First-principles data

Within r2SCAN+U and HSE06, SnGeVO6 (P42nm) is found to have a max. thickness-shear k² of 0.1 %, a maximum clamped-film piezoelectric constant e31,f of 0.22 C m⁻² and a maximum piezoelectric energy-harvesting figure of merit (FOM) of 0.18 GPa.
WMnZn2N4 (I-42m) was studied in r2SCAN and HSE06, where its max. thickness-shear k² equals 1.5 %, its maximum clamped-film piezoelectric constant e31,f equals 0.50 C m⁻² and its maximum piezoelectric energy-harvesting figure of merit (FOM) equals 2.3 GPa.
Al2ZnSe3S (P1) was studied in r2SCAN, where its max. thickness-shear k² equals 0.4 %, its maximum clamped-film piezoelectric constant e31,f equals 0.12 C m⁻² and its maximum piezoelectric energy-harvesting figure of merit (FOM) equals 0.19 GPa.
Within r2SCAN+rVV10 and r2SCAN, WOCl4 (I4) is found to have a max. thickness-shear k² of 4.9 %, a maximum clamped-film piezoelectric constant e31,f of 0.26 C m⁻² and a maximum piezoelectric energy-harvesting figure of merit (FOM) of 1.2 GPa.